Calculated properties

LaIr3 in R-3m was studied in r2SCAN, where its resistivity–mean free path product along the worst axis equals 17.4 ×10⁻¹⁶ Ω m².
Fe5Ir in P4/mmm was studied in r2SCAN, where its resistivity–mean free path product along the worst axis equals 13.6 ×10⁻¹⁶ Ω m² and its charge-current spin polarization P_j equals 41 %.
Within r2SCAN, La5PtGe2 in Pbam is found to have a resistivity–mean free path product along the worst axis of 109 ×10⁻¹⁶ Ω m².
La2IrPt4Ga3 in P-4m2 was studied in r2SCAN, where its resistivity–mean free path product along the worst axis equals 22.8 ×10⁻¹⁶ Ω m².